Computed values

rhombohedral yttrium oxyfluoride, Y interstitial (Y_i); DD-RSH-CAM; zero phonon line (hole capture at charge +2) 5.66 eV; relaxation energy (hole capture at charge +2) 1.11 eV; mean phonon energy (hole capture at charge +2) 61 meV; lower bound on the Huang Rhys factor (hole capture at charge +2) 18.1; classical barrier to nonradiative capture (hole capture at charge +2) 4.66 eV; emission peak if radiative (hole capture at charge +2) 4.55 eV
GaHg2AgTe4 in I-42m, #121; DFT-HSE06; calculated least direct gap 0.61 eV
La6RuIrPt2 in R3; DFT-r2SCAN; absorption of a small sphere in water (400 to 700 nm) 17 μm²/μm³; absorption of a small sphere in water (700 to 1350 nm) 5.7 μm²/μm³
UPdSb2 in P4/nmm, +1% biaxial strain in the (001) plane; DFT-HSE06; calculated band gap 0.00 eV
barium manganate(V) in R-3m, #166, (0001) facet, top layer Ba, then 3 O, from the bulk band edges; DFT-HSE06; surface electron affinity 1.05 eV
YRhSb2 in P4/nmm; DFT-r2SCAN; width of hyperbolic range 0.00 eV; mean interband ε2 from 800 to 2500 nm 44
Cu2CdGeSeS3 in Cm; MACE-MPA-0 (machine-learned potential); shear modulus (Hill average) 23.22 GPa; Young's modulus (Hill average) 61.92 GPa; highest zone-centre vibration of the computed cell 320.8 cm⁻¹; energy of mixing from Cu2CdGeSe4 and Cu2CdGeS4 in the I-42m structure 2.406 meV/atom; Poisson's ratio (Hill average) 0.333; longitudinal speed of sound in a polycrystal 4.411 km/s
SnMnLaBaO6 in Cm, #8; r²SCAN+U and HSE06 (remark: has imaginary modes); electronic permittivity 4.66; refractive index 2.16; birefringence 0.119; reflectance below the gap 0.134; electronic polarisability 17.5 Å³ per formula unit; highest polar longitudinal frequency 715 cm-1
Sc12C5N in C2/m; DFT-r2SCAN; electrons outside the atoms per formula unit 0.82
LaYNb in P4/nmm; DFT-r2SCAN; resistivity times mean free path along worst axis 26.9 ×10⁻¹⁶ Ω m²; spin polarisation of current -3 %
ZnO(0001) covered by Mg; DFT-r2SCAN; interface energy -7.80 J/m²
ScBiCa2O6 in P21/c, #14; DFT-r2SCAN; static permittivity 22.0
Ca2LaNi2 in C2/c; DFT-r2SCAN; energy of formation -0.08 eV/atom
MnCu2SiTe4 in I-42m, #121, at T = 300 K; r²SCAN+rVV10; lattice thermal conductivity 6.3 W/(m K); isotopically pure lattice thermal conductivity 6.4 W/(m K); lattice thermal conductivity in 100 nm grains 3.0 W/(m K); lattice thermal diffusivity 4.3 mm²/s; isochoric heat capacity 1.46 MJ/(m³ K); heat capacity weighted anharmonic linewidth percent of frequency 1.3
InIrMg2Ba in P4/mmm, #123; DFT-r2SCAN; field gradient's asymmetry (Ba) 0.00; field gradient Vzz (Mg) -4.59 ×10²¹ V/m²; field gradient's asymmetry (Mg) 0.21
Zn3CaO4 in R-3m, #166; PET-OMat-S (machine-learned potential); bulk modulus 144 GPa
C49 ZrSi2(021) with a tetragonal TiAl(101) overlayer; r²SCAN+rVV10; work of separation 3.16 J/m²; shortest distance across 2.38 Å; contact potential -0.48 eV
AlSc6Te2 in P-62m, #189; DFT-r2SCAN; magnetisation 0.087 T; spin polarisation at Fermi level 3 %
ScK3Br6 in C2/m, #12; DFT-r2SCAN; lowest optical phonon at the zone centre (negative if imaginary) 13.58 cm⁻¹; mean electronic relative permittivity 2.817; long-wavelength refractive index (mean over directions) 1.678
tin diselenide in I4/mmm, #139; TM (remark: doubtful); density of states within about 0.2 eV of the Fermi level 0.673 states/eV per atom
InZnPS in R3m, #160; DFT-r2SCAN; energy of formation -0.61 eV/atom
Ti2Cr3Fe in R-3m; DFT-r2SCAN; interband ε2 (3 eV) 21; interband ε2 (5 eV) 9.8
Pt3Y2Si in P-1, #2; DFT-r2SCAN; net moment 0.00 μB/atom
E-phase NiTiSi; DFT-r2SCAN; energy of formation -0.87 eV/atom